Simulation summary

| compound | space group | case | method | remark | surface energy per unit area [J/m2] |
|---|---|---|---|---|---|
| Ti<sub>3</sub>N<sub>2</sub> | No. 167 | (10-14) surface plane | GGA-PBEsol | - | 2.63 |
| Fe<sub>2</sub>ScSi<sub>2</sub> | No. 57 | (111) surface plane | r²SCAN | - | 1.99 |
| CuAu<sub>3</sub> | No. 221 | (311) surface plane, film thickness 7.2 Å | HSE | doubtful: it includes the strain energy of another functional's geometry | 1.10 |
| VRh3 | Pm-3m | (311) surface, 6.8 Å film | r²SCAN+D3(BJ) | doubtful: it includes the strain energy of another functional's geometry | 3.34 |